Simulation summary

Calculations on Ni3Si [I4/mmm] with DFT-PBEsol yield a unit-cell volume of 83.26 Å³, a number of formula units Z of 2 and a volume per atom of 10.41 Å³.
With rVV10, we obtain for BeCdSe2 [P-4m2] a unit-cell volume (Z = 1) of 92.71 Å³.